Computed values

La2MgSn2 [P4/mbm]
functional: r2SCAN
reflectivity at 450 nm: 49 %
reflectivity at 550 nm: 48 %
reflectivity at 633 nm: 51 %
reflectivity at 650 nm: 51 %

InSn₂Bi [Fm3̄m]
functional: r2SCAN+rVV10
reflectivity at 450 nm: 86 %
reflectivity at 550 nm: 79 %
reflectivity at 633 nm: 78 %
reflectivity at 650 nm: 78 %

EuAl₂Si₂ [P3̄m1]
functional: r2SCAN
reflectivity at 450 nm: 48 %
reflectivity at 550 nm: 41 %
reflectivity at 633 nm: 39 %
reflectivity at 650 nm: 39 %

Li₃Pd₂Ga₃ [R3m]
functional: r2SCAN
reflectivity at 450 nm: 44 %
reflectivity at 550 nm: 57 %
reflectivity at 633 nm: 76 %
reflectivity at 650 nm: 79 %